First-principles data

Calculations on CoVO4 (C2/m, No. 12) with r2SCAN+U yield a u_rms(O) along a at 298 K of 0.073 angstrom, a b-axis RMS displacement of O at 298 K of 0.073 angstrom and an O c-axis RMS displacement at 298 K of 0.075 angstrom.